Calculated properties

Hf$_2$Ta$_3$N$_4$ (P-3m1, #164) by r²SCAN -> unit cell volume (9 atoms) 107.6 Å³
LuZrSb (P4/nmm) by r2SCAN+rVV10 -> cell volume V 144.7 Å³, number of formula units Z 2
Cs2AgSbCl6 double perovskite (Fm-3m) by GGA-PBEsol -> unit cell volume (Z = 4) 1180 Å³
AgInTe2 (Pna21) by r2SCAN+rVV10 -> unit cell volume 535.5 Å³, number of atoms in the cell 16
TiMo$_3$Fe$_8$ (P3m1, #156) by DFT-LDA -> unit cell volume 136.3 Å³, number of formula units Z 1, volume per atom 11.36 Å³
MgPb$_4$Se$_3$S$_2$ (Immm, #71) by r²SCAN -> unit cell volume 531.8 Å³, number of formula units Z 2
Na2LaSbTe3S (Pm) by HSE -> unit-cell volume 251.4 Å³, number of formula units Z 1, volume per atom 31.42 Å³
GeCSi$_4$ (P-1, #2) by GGA-PBE -> unit-cell volume 205.0 Å³, number of atoms in the cell 12, volume per atom 17.08 Å³
Sr$_2$Ru$_2$Rh$_3$B$_4$ (Fmmm, #69) by GGA-PBEsol -> unit cell volume (Z = 4) 620.4 Å³
Ti$_4$ZnPd (Cmmm, #65) by GGA-PBEsol -> unit cell volume (Z = 2) 187.9 Å³
Zn$_{15}$PdTe$_{15}$ (Pmm2, #25) by r²SCAN -> volume of the unit cell (Z = 2) 1737 Å³
LiNO2 (Imm2) by r²SCAN -> volume of the conventional unit cell (8 atoms) 79.53 Å³
Sc$_6$AsS$_5$ (C2/m, #12) by r²SCAN -> unit cell volume (24 atoms) 435.6 Å³, volume per atom 18.15 Å³
InGaAlSb$_3$ (P3m1, #156) by PET-MAD-S 1.6 (machine-learned potential) -> volume of the unit cell (Z = 2) 373.1 Å³, volume per atom 31.09 Å³
Rh2O3(III)-type diindium trioxide by GGA-PBEsol -> unit cell volume 501.3 Å³, number of formula units Z 8, volume per atom 12.53 Å³
beta-dimagnesium diphosphate by MACE-MPA-0+D3(BJ) (machine-learned potential) -> volume of the conventional unit cell 236.1 Å³, number of atoms in the cell 22, volume per atom 10.73 Å³
La$_4$As$_3$Te (Pmmm, #47) by r2SCAN+rVV10 -> cell volume (Z = 1) 243.6 Å³
GdYb(PO4)2 (I-4m2) by r²SCAN -> conventional cell volume 289.0 Å³, number of formula units Z 2, volume per atom 12.04 Å³
Ti$_3$Os (Fm-3m, #225) by r²SCAN -> volume of the unit cell 251.5 Å³, number of atoms in the cell 16
zinc-blende InSb (F-43m) by rSCAN -> unit cell volume 279.7 Å³, number of atoms in the cell 8, volume per atom 34.97 Å³
ScRe$_2$O$_6$ (P2$_1$/c, #14) by GGA-PBE -> unit cell volume (Z = 2) 204.8 Å³
InGa3PAs3 (Pm) by DFT-LDA -> unit-cell volume 182.0 Å³, number of formula units Z 1
TaWMo$_2$N$_4$ (P3m1, #156) by GGA-PBEsol -> volume of the conventional unit cell 95.49 Å³, number of atoms in the cell 8
CuAlF$_5$ (Immm, #71) by r²SCAN -> unit-cell volume 158.6 Å³, number of formula units Z 2